DFT results

[r2SCAN] Co2 Si1 Y1 (space group Pnma): E_f = -0.40 eV per atom
[r2SCAN] LaNiCu4 (space group P-6m2): superconducting Tc for a Coulomb pseudopotential of 0.10 = 0.00 K, superconducting Tc for a Coulomb pseudopotential of 0.16 = 0.00 K
[DD-r2SCANH] B2 Na1 Nb1 O6 (space group R-3): calculated band gap Eg = 6.33 eV
[r2SCAN] Ba2 Dy1 O6 Sb1 (space group Fm-3m): average LO phonon energy = 55 meV
[r2SCAN] Pd1 Sn8 Y4 (space group Pmm2): Y 4d PDOS per atom integrated over occupied states = 2.2, occupied Y 4d band centre relative to EF = -2.14 eV, Pd 4d PDOS per atom integrated over occupied states = 9.3, occupied Pd 4d band centre relative to EF = -3.71 eV, Sn 5s PDOS per atom integrated over occupied states = 1.4, occupied Sn 5s band centre relative to EF = -7.38 eV
[r2SCAN] Ga2 Mg2 N4 Sr1 (space group C2/m), (20-3) slab: surface energy = 1.10 J/m^2
[r2SCAN+rVV10] Cmcm zirconium disilicide (010)/P-31m strontium metaantimonate (10-12): minimum distance across the interface d_min = 1.92 Å, interface dipole (ID) = 0.15 eV
[r2SCAN] Ba1 O6 Si1 Te1 (space group P-31c): √⟨u²⟩ per Cartesian component for Ba at 0 K = 0.038 Å, √⟨u²⟩ per Cartesian component for Si at 0 K = 0.041 Å, √⟨u²⟩ per Cartesian component for Te at 0 K = 0.029 Å, √⟨u²⟩ per Cartesian component for O at 0 K = 0.054 Å